DFT results

PET-MAD-S 1.6 (machine-learned potential) predicts that the neutral V_Ti defect (site 1 of 4) in Ti4WAl2C3 (R3m, No. 160) (relative to the pure elements, supercell of 40 atoms) has a formation enthalpy of 6.12 eV.

SevenNet-l3i5 (machine-learned potential) predicts that the neutral V_La defect (3-fold site) in La3P2 (R-3m, No. 166) (35-atom supercell, P-rich conditions) has a formation enthalpy of 0.18 eV.

LDA predicts that a neutral S vacancy (next to 2 Mo and 1 V) in a sheet of MoVS4 (36-atom cell, from the pure elements) (remark: doubtful: it includes the strain energy of another functional's geometry) has a formation enthalpy of 2.71 eV.

PBEsol gives a neutral O interstitial in Sn3SiO8 (Immm) (36-atom cell, from the pure elements) a formation enthalpy of 1.94 eV.

TM predicts that the neutral V_La defect (13-fold site) in La3ZnO (Imma, No. 74) (relative to the pure elements, supercell of 30 atoms) (remark: doubtful: it includes the strain energy of another functional's geometry) has a formation enthalpy of 1.69 eV.

PET-OMAD-S (machine-learned potential) gives the neutral Ru_Ta defect in TaRuPtPd (Pmmm, No. 47) (relative to the pure elements, supercell of 32 atoms) a formation enthalpy of 3.29 eV.

r2SCAN gives the neutral V_As defect in ordered GaAs0.875P0.125 (F-43m, No. 216) (Wyckoff position 4a at (0, 0, 0), As-rich limit) a formation enthalpy of 3.86 eV.

PET-OMat-S (machine-learned potential) gives the neutral V_As defect in Pt5TlAs (P4/mmm, No. 123) (relative to the pure elements, supercell of 28 atoms) a formation enthalpy of 2.54 eV.